Computed values

[SevenNet-l3i5 (machine-learned potential)] SnSiO4 [I41md]: unit cell volume = 248.3 Å³, number of formula units Z = 4
[DFT-PBE] Sr2HfTiO6 [I4/m]: unit cell volume = 261.9 Å³, number of formula units Z = 2
[DFT-r2SCAN] B1 zinc(II) oxide (remark: doubtful): unit cell volume (Z = 4) = 78.34 Å³, volume per atom = 9.792 Å³
[DFT-r2SCAN] NiBiIn4 [P4/mmm]: unit cell volume = 152.1 Å³, number of atoms in the cell = 6
[DFT-PBE] titania-II [Pbcn]: unit cell volume = 126.0 Å³, number of formula units Z = 4
[r²SCAN+U] LuV2O6 [P-1]: unit cell volume (18 atoms) = 210.4 Å³
[rVV10] NpRh2Ge2 [I4/mmm]: unit cell volume = 184.3 Å³, number of formula units Z = 2
[r²SCAN+rVV10] ordered Rb0.5K0.5SnAs [P3m1]: unit cell volume (6 atoms) = 191.9 Å³
[DFT-r2SCAN] Y3O2 [P-3m1]: unit cell volume = 114.8 Å³, number of atoms in the cell = 5
[r²SCAN+D3(BJ)] TiGeO4 [C2/m]: unit cell volume = 259.3 Å³, number of atoms in the cell = 24
[r²SCAN+rVV10] TlPbHgCl5 [C2/c]: unit cell volume = 1005 Å³, number of formula units Z = 4
[DFT-HSE06] Li2LaYS4 [I-4m2]: unit cell volume (16 atoms) = 355.3 Å³